DFT results

Formula & Symmetry & Case & Method & Phonon frequency below which 50% of the heat is carried [cm⁻¹] & Phonon frequency below which 90% of the heat is carried [cm⁻¹] \\
\hline
orthorhombic HfO$_{2}$ & #61 & 300 K & r2SCAN meta-GGA & 76 & 254 \\
La2GeO4(CO3) & P-1 & at 600 K & r2SCAN meta-GGA & 51 & 271 \\
Ba2Ni7F18 & P-1 & at 300 K & r²SCAN+U & 48 & 159 \\
cubic HoHO & #216 & 300 K & r2SCAN meta-GGA & 96 & 150 \\